Crystal  Space group  Method  Result
trigonal Se  P3221  PBE+D3  unit cell volume 76.74 Å³; number of atoms in the cell 3
ZnO  R3m  SevenNet-l3i5 (machine-learned potential)  unit cell volume (hexagonal axes, Z = 9) 223.3 Å³; volume per atom 12.41 Å³
Al₄N₂PSb  Cm  SevenNet-l3i5 (machine-learned potential)  unit cell volume (Z = 2) 246.2 Å³
Rb2MgICl3  Immm  r2SCAN  unit cell volume 476.1 Å³; number of formula units Z 2
GaInSe₂  P6̄m2  PBE+D3(BJ)  unit cell volume (8 atoms) 215.5 Å³
Nb₂AsP  Pc  CHGNet 0.3.0+D3(BJ) (machine-learned potential)  unit cell volume 131.1 Å³; number of atoms in the cell 8; volume per atom 16.39 Å³
SnMnBaSb  Cmcm  HSE06  unit cell volume 492.9 Å³; number of formula units Z 4; volume per atom 30.81 Å³
AlMnSi  I4mm  BEEF-vdW  unit cell volume (Z = 2) 72.93 Å³; volume per atom 12.15 Å³